CuZnCoF6 [No. 15] was studied in r2SCAN+U shifted to the HSE06 gap, where its photon energy at which the direct absorption coefficient reaches 1 μm⁻¹ equals 3.44 eV, its computed absorption onset energy minus bandgap equals 0.11 eV, its photon energy at which the direct absorption coefficient reaches 10 μm⁻¹ equals 4.58 eV, its direct optical absorption coefficient α at λ = 589 nm equals 0.00 per μm and its photovoltaic efficiency limit of a 0.5 μm film from direct optical transitions equals 1.1 %. Within r2SCAN with independent particles and HSE06's gap, at 589 nm, Pb6Lu2O9 [No. 66] is found to have an optical birefringence at λ = 589 nm (provided ħω is below the direct bandgap) of 0.086 and a refractive index n at 589 nm (below the direct band gap) of 2.43. YAl7N8 [Cm] was studied in r²SCAN, where its temperature coefficient of the valence band edge at 300 K (fixed lattice) equals 0.44 meV/K, its shift of the valence band top due to zero-point vibrations in a fixed cell equals 303 meV and its valence band edge shift at 300 K (fixed lattice) equals 381 meV. Within the study of a defect (r2SCAN+rVV10, against HSE06's band edges), thallium replacing cadmium in Mg2CdSeS2 [No. 36] is found to have a defect formation energy at mid-gap under the most favorable growth conditions of 0.60 eV. Cu3MnTe2S2 [No. 35] was studied in r²SCAN, where its nearest-neighbour bond length d(Mn–S) equals 2.23 Å, its nearest-neighbour bond length d(Cu–S) equals 2.27 Å and its nearest-neighbour bond length d(Mn–Te) equals 2.57 Å. chalcopyrite ZnSiAs2 was studied in M06-2X, where its computed energy gap equals 3.8 eV. In experiments on ZnSiAs2 (I-42d), the band gap is 1.7 eV (chalcopyrite, 300 K, direct). C10H12N2O6SZn [No. 15] was studied in r2SCAN+rVV10, where its mh* along c equals 2.8 m_e, its hole effective mass perpendicular to the bc plane equals 24 m_e and its hole effective mass along [010] equals 28 m_e. Within an independent-particle absorption spectrum (r2SCAN, shifted to HSE06's gap), zircon-type LuVO4 [I41/amd] (gap: HSE06, wavelength: 589, thickness: 500) is found to have a computed absorption onset relative to the band gap of 0.26 eV, a n(589 nm) of 2.12 and a 589 nm birefringence of 0.173.